{"compound": "Li2Ba2SbAs", "space_group": "P-6m2", "system": "substitutional K impurity at the Ba site, defect formation energy minimized over growth conditions", "method": "r²SCAN+rVV10 with HSE06 band edges", "defect formation energy ΔHD,q (q = 0, EF = EV) [eV]": 0.65, "defect formation energy ΔHD,q (q = -1, EF = EV) [eV]": 0.66}
{"compound": "WO2Cl2", "space_group": "Pmc21", "system": "native O interstitial, chemical potentials set by the host's decomposition products", "method": "r²SCAN+rVV10 with HSE06 band edges", "remark": "further charges may be stable", "defect formation energy ΔHD,q (q = 0, EF = EV) [eV]": 3.97}
{"compound": "chalcopyrite ZnGeAs2", "space_group": "I-42d", "system": "antisite As on the Zn sublattice, defect formation energy minimized over growth conditions", "method": "r²SCAN with HSE06 band edges", "remark": "further charges may be stable", "defect formation energy ΔHD,q (q = +2, EF = EV) [eV]": 1.18, "defect formation energy ΔHD,q (q = +1, EF = EV) [eV]": 1.32, "defect formation energy ΔHD,q (q = 0, EF = EV) [eV]": 2.25, "defect formation energy ΔHD,q (q = -1, EF = EV) [eV]": 3.18, "defect formation energy ΔHD,q (q = -2, EF = EV) [eV]": 4.60, "defect formation energy ΔHD,q (q = -3, EF = EV) [eV]": 5.93}
{"compound": "Bi3B5O12", "space_group": "Pnma", "system": "substitutional Pb impurity at the Bi site, 4c site (0.04, 0.25, 0.19), most favorable growth conditions for this defect", "method": "r²SCAN+rVV10 with HSE06 band edges", "remark": "further charges may be stable", "defect formation energy ΔHD,q (q = +1, EF = EV) [eV]": 1.52, "defect formation energy ΔHD,q (q = 0, EF = EV) [eV]": 1.41, "defect formation energy ΔHD,q (q = -1, EF = EV) [eV]": 2.31}